First-principles data

Crystal, Space group, Case, experiment, Functional, Remark, Result
C7H10N6O8, C2/c, -, -, r²SCAN+SOC, -, electronic band gap at the r2SCAN+SOC level 3.68 eV
Mg2Rh5GeP2, P4/mbm, -, -, DFT-r2SCAN, -, plasma energy 4.34 eV; root mean square (RMS) electron velocity on the Fermi surface 5.64 ×10⁵ m/s; resistivity–mean free path product (ρλ) 16.8 ×10⁻¹⁶ Ω m²; plasma frequency along the direction where it is lowest 2.81 eV; ħω_p (max) 6.39 eV; figure of merit ρλ along the optimal transport axis 8.06 ×10⁻¹⁶ Ω m²
Rh2Co3Ni(11-20) surface, P3m1, 6.4 Å film, -, DFT-r2SCAN, doubtful: it includes the strain energy of another functional's geometry, E_surf 2.33 J/m^2
VOF, Pnma, -, -, DFT-HSE06, -, maximum magnitude of the atomic-sphere moment μ(V) 1.59 μB
wurtzite GaN, -, S at the N position paired with Cd at the Ga position, -, DFT-HSE06, -, net spin magnetic moment ms at defect charge +1 1 μB; net spin magnetic moment ms at defect charge 0 0 μB
Rh3Al5, P-6m2, -, -, PET-OMat-S (machine-learned potential), -, frequency of the lowest Γ-point optical mode (negative values denote imaginary frequencies) 48.44 cm^-1
Na3LiTc2O6, C2/m, -, -, DFT-r2SCAN, -, Tc 4d orbital occupancy per atom 4.8; DOS-weighted average of E − E_VBM over occupied Tc 4d states -3.28 eV; O 2p orbital occupancy per atom 5.1; DOS-weighted average of E − E_VBM over occupied O 2p states -3.62 eV
LaPtZn2, R3m, -, -, DFT-r2SCAN, -, intrinsic resistivity at 300 K 43.4 μΩ-cm
Cu3Ti-type Cu3Sn(001) surface, -, 4.8 Å film, "bulk Cu3Sn (phase not stated): band gap 0 eV (a metal, no gap)", HSEsol, -, calculated electronic band gap 0.00 eV
Ca2CuGe6, Amm2, -, -, DFT-r2SCAN, -, free-carrier plasma energy without interband screening 5.09 eV; unscreened plasma energy (minimum over polarisation directions) 1.58 eV; lowest plasmon energy 15.00 eV; LSPR quality factor −ε′/ε″ (λ = 633 nm) 0.24; solar energy absorption of an opaque layer 35 %
Y2NiIr, Fm-3m, -, -, DFT-r2SCAN, -, Fermi-level DOS projected onto Y 4d orbitals (per eV per Y atom) 0.39; Fermi-level DOS projected onto Ni 3d orbitals (per eV per Ni atom) 0.50; Fermi-level DOS projected onto Ir 5d orbitals (per eV per Ir atom) 0.36
AlSiO3, P-31m, H at an interstitial site, -, r²SCAN with HSE06 band edges, -, "PL FWHM (300 K, electron capture, initial charge 0) 0.91 eV"